DFT results

Compound & Space group & Case & Method & Result \\
\hline
TiSiO4 & C2221, orthorhombic & using the SnSiO4 cell parameters & r²SCAN50+SOC & computed bandgap 9.7 eV \\
Ga2SrBa2As4 & C2/m, monoclinic & at T = 300 K & r²SCAN+rVV10 & cubic force at classical thermal amplitudes (% of harmonic) 21; percent of heat-carrying phonon scattering due to four-phonon processes 6; percentage of lattice thermal conductivity from wave-like tunnelling 6 \\